Calculated properties

compound; symmetry; functional; net moment per formula unit [μB]
rhombohedral HfTi2C2; R-3m, no. 166; r2SCAN; 0.00
orthorhombic Na3Tl2Bi3; Cmcm, no. 63; r2SCAN+rVV10; 0.00
monoclinic K3USn2S6; C2/m, no. 12; r2SCAN+rVV10; 0.00
tetragonal KCeSe4; P4/nbm, no. 125; r2SCAN+rVV10; 0.00